Ba$_4$Zr$_3$SnO$_{12}$ in P4/mmm, no. 123 by GGA-PBEsol => unit cell volume (Z = 1) 289.3 Å³
InScO$_3$ in R3c, no. 161 by MACE-MPA-0 (machine-learned potential) => unit cell volume (hexagonal axes) 378.7 Å³, number of formula units Z 6
TbYSb2 in P4/mmm by r²SCAN+rVV10 => unit cell volume 118.6 Å³, number of formula units Z 1
Cs2InBiI6 in Fm-3m by HSE => unit cell volume 2022 Å³, number of atoms in the cell 40, volume per atom 50.56 Å³
InN in F-43m by GGA-PBE => unit cell volume (8 atoms) 128.9 Å³
galaxite (MnAl$_2$O$_4$) by SCAN (remark: not the ground state) => unit cell volume 548.1 Å³, number of formula units Z 8
PtZr in Pm-3m by PET-OMat-S (machine-learned potential) => unit cell volume (2 atoms) 37.77 Å³
HgMgC4N4S4 in I-4 by r²SCAN => unit cell volume 570.3 Å³, number of formula units Z 2
GaAl$_4$AsSb$_4$ in R3m, no. 160 by GGA-PBEsol => unit cell volume (hexagonal axes, 30 atoms) 836.8 Å³
AuSbO$_4$ in C2/c, no. 15 by GGA-PBEsol => unit cell volume (Z = 4) 395.6 Å³, volume per atom 16.48 Å³
BN in P-6m2 by rev-vdW-DF2 => unit cell volume (Z = 2) 35.35 Å³
KNaGeF$_6$ in F$\bar{4}$3m, no. 216 by GGA-PBE => unit cell volume 570.0 Å³, number of formula units Z 4, volume per atom 15.83 Å³
C49 HfSi2 in Cmcm by r²SCAN => unit cell volume 194.3 Å³, number of formula units Z 4
Ag$_2$CoBr$_4$ in I$\bar{4}$2m, no. 121 by SevenNet-0 (machine-learned potential) => unit cell volume (Z = 2) 459.4 Å³, volume per atom 32.81 Å³
Ga$_{23}$Sn$_2$As$_{23}$ in Pmm2, no. 25 by r²SCAN => unit cell volume 1116 Å³, number of atoms in the cell 48
Y$_6$Rh$_5$Pt in Cmmm, no. 65 by r²SCAN => unit cell volume 483.1 Å³, number of formula units Z 2
Cs2NaLiSe2 in P-4m2 by LDA => unit cell volume 173.4 Å³, number of formula units Z 1
BaGe$_4$O$_9$ in C2, no. 5 by HSE => unit cell volume 365.7 Å³, number of atoms in the cell 28
Rh2Ga5 in C2/c by GGA-PBEsol => unit cell volume 437.3 Å³, number of formula units Z 4
Pd$_4$Si in Cmmm, no. 65 by PET-MAD-S 1.6 (machine-learned potential) => unit cell volume 151.9 Å³, number of atoms in the cell 10, volume per atom 15.19 Å³
Nb2TiVO8 in Cm by LDA => unit cell volume (Z = 2) 294.7 Å³
Hg$_2$Cd$_2$Se$_3$Te in P$\bar{4}$m2, no. 115 by Stillinger-Weber (force field) => unit cell volume (8 atoms) 233.7 Å³
MnNF in Pmn2$_1$, no. 31 by GGA-PBEsol (remark: doubtful: it relaxed to a cell whose proportions differ from the given one's by over 8%) => unit cell volume 57.88 Å³, number of atoms in the cell 6
Ba$_5$V$_4$O$_{15}$ in P$\bar{3}$m1, no. 164 by PBE+U => unit cell volume (Z = 1) 325.2 Å³